When SrCaIrO6 in P-31c is calculated with r2SCAN, the states at the Fermi level is 0.52 per eV per atom.
When L21 InNi₂Sc is calculated with r2SCAN, the states at the Fermi level is 0.58 per eV per atom.
When Be₃Ti in R-3m, #166 is calculated with r2SCAN, the states at the Fermi level is 0.32 per eV per atom.
When C₂K₂O₆Rb in R-3m, #166 is calculated with r2SCAN, the states at the Fermi level is 0.51 per eV per atom.